Calculated properties

Ba3Sr3Bi2N2 (P63/mmc) by r2SCAN+rVV10 -> elastic constant (C11) 80.7 GPa, elastic constant (C12) 17.0 GPa, elastic constant (C13) 17.0 GPa, elastic constant (C33) 90.3 GPa, elastic constant (C44) 29.8 GPa
Al1 O6 Sc1 V2 (P1) by r2SCAN+U -> elastic constant (C24) 4.5 GPa, elastic constant (C25) -8.7 GPa, elastic constant (C26) -7.2 GPa, elastic constant (C34) 9.5 GPa, elastic constant (C35) 0.7 GPa, elastic constant (C36) -4.7 GPa